Simulation summary

At the MACE-MPA-0 (machine-learned potential) level, NbPdAg (space group I4mm) shows a volume of the unit cell (6 atoms) of 102.7 Å³.